DFT results

crystal & symmetry & theory & DOS(E$_{F}$)/(mean DOS on the emptier side) & average electronic DOS on the emptier side of E$_{F}$ [per eV per atom] \\
\hline
Zr$_{7}$Ni$_{3}$ & P6$_{3}$mc, no. 186 & r²SCAN & 1.063 & 1.00 \\